Computed values

Task: estimate the Boltzmann equation in the hybrid HSE06 result for Y2GaSe in Cmcm, #63.
Answer: share of the lattice thermal conductivity that is tunnelling between modes at 300 K by the Boltzmann equation in HSE06 2.55 % and mean width of the phonons, as a share of their frequency, at 300 K by the Boltzmann equation in HSE06 0.58 %

Task: estimate the Boltzmann equation in the hybrid HSE06 result for Ca3GaN3 in P6_3/m, #176.
Answer: share of the lattice thermal conductivity that is tunnelling between modes at 300 K by the Boltzmann equation in HSE06 3.77 %, ratio of the best direction's lattice thermal conductivity to the worst's at 300 K by the Boltzmann equation in HSE06 1.25, lattice thermal conductivity in its worst direction at 300 K by the Boltzmann equation in HSE06 6.76 W/(m K), mean width of the phonons, as a share of their frequency, at 300 K by the Boltzmann equation in HSE06 1.56 % and mean lattice thermal conductivity in HSE06 at 300 K 7.31 W/(m K)

Q: What does Boltzmann equation in the hybrid HSE06 give for Rb3AuPb4 in Pmmn, #59?
A: The share of the lattice thermal conductivity that is tunnelling between modes at 300 K by the Boltzmann equation in HSE06 is 14.90 %, the ratio of the best direction's lattice thermal conductivity to the worst's at 300 K by the Boltzmann equation in HSE06 is 2.53, the lattice thermal conductivity in its worst direction at 300 K by the Boltzmann equation in HSE06 is 0.23 W/(m K), the mean width of the phonons, as a share of their frequency, at 300 K by the Boltzmann equation in HSE06 is 6.57 % and the mean lattice thermal conductivity in HSE06 at 300 K is 0.352 W/(m K).

Q: What does Boltzmann equation in the hybrid HSE06 give for Cu2InAlSe4 in I-4, #82?
A: The share of the lattice thermal conductivity that is tunnelling between modes at 300 K by the Boltzmann equation in HSE06 is 2.26 %, the ratio of the best direction's lattice thermal conductivity to the worst's at 300 K by the Boltzmann equation in HSE06 is 1.07, the lattice thermal conductivity in its worst direction at 300 K by the Boltzmann equation in HSE06 is 4.79 W/(m K), the mean width of the phonons, as a share of their frequency, at 300 K by the Boltzmann equation in HSE06 is 2.59 % and the mean lattice thermal conductivity in HSE06 at 300 K is 4.9 W/(m K).

Q: What does Boltzmann equation in the hybrid HSE06 give for CuPt-ordered GaAlAs2 in R3m?
A: The share of the lattice thermal conductivity that is tunnelling between modes at 300 K by the Boltzmann equation in HSE06 is 0.17 %, the ratio of the best direction's lattice thermal conductivity to the worst's at 300 K by the Boltzmann equation in HSE06 is 1.18, the lattice thermal conductivity in its worst direction at 300 K by the Boltzmann equation in HSE06 is 39.36 W/(m K), the mean width of the phonons, as a share of their frequency, at 300 K by the Boltzmann equation in HSE06 is 0.31 % and the mean lattice thermal conductivity in HSE06 at 300 K is 44.2 W/(m K).
Experimentally, Al0.5Ga0.5As (alloy, F-43m) has a thermal conductivity of 11 W/(m K) (alloy).